DFT results

crystal; space group; case; measured; theory; remark; result
MgSO4; Pmn21; -; MgSO4 (orthorhombic, Cmcm): refractive index 1.56 (at 589 nm, single value); HSE06+BSE; -; "E_b (lowest direct exciton) 1.447 eV; index of refraction n at a wavelength of 589 nm accounting for electron-hole attraction 1.649"
1:2 ordered perovskite Ba3MgTa2O9; -; under 9 GPa; -; HSE06+BSE; doubtful: the reference from which the result counts may be unsound; E_b (lowest direct exciton) 0.551 eV
cristobalite-type PNO; I212121; -0.8% [100] uniaxial strain; -; HSE06+BSE; -; "E_b (lowest direct exciton) 0.981 eV; lowest dipole-allowed exciton energy 6.221 eV; index of refraction n at a wavelength of 589 nm accounting for electron-hole attraction 1.862"
Ag3Zn2F7; I4/mmm; under 16 GPa; -; HSE06+BSE; -; "E_b (lowest direct exciton) 0.815 eV; index of refraction n at a wavelength of 589 nm accounting for electron-hole attraction 1.718"